compound & symmetry & functional & magnetic moment [μB per formula unit] \\
\hline
monoclinic rubidium tungstate (Rb2WO4) & C2/m & DFT-r2SCAN & 0.00 \\
tetragonal vanadyl molybdate (VMoO5) & P4/n & r²SCAN+U+rVV10 & 0.00 \\
orthorhombic Fe5Rh3 & Cmmm & DFT-r2SCAN & 18.55 \\
TlUOBr4 & C2/m & r²SCAN+rVV10 & 0.00 \\
rhombohedral HgMgO2 & R-3m & DFT-r2SCAN & 0.00 \\
orthorhombic N4NaZr3 & Cmmm & DFT-r2SCAN & 0.00 \\
Y3Si2 & R-3 & DFT-r2SCAN & 0.00 \\
orthorhombic AlBaHf & Pmmm & DFT-r2SCAN & 0.1 \\
MnNb3Se6 & P6322 & DFT-r2SCAN & 4.35 \\
triclinic Bi6CoO12 & P-1 & DFT-r2SCAN & 0.00 \\
LiAcSe2 & P3m1 & r²SCAN+rVV10 & 0.00 \\
orthorhombic Al5V6Zn & Immm & DFT-r2SCAN & 0.00 \\
Ir9HgSn8Sb2 & P-3m1 & DFT-r2SCAN & 0.00 \\
trigonal zinc sulphide (ZnS) & P3m1 & DFT-r2SCAN & 0.00 \\
triclinic Cu2O7Ti3 & P-1 & r²SCAN+U & 0.00 \\
C15 ZrFe2 & Fd-3m & MS-B86bl & 3.27 \\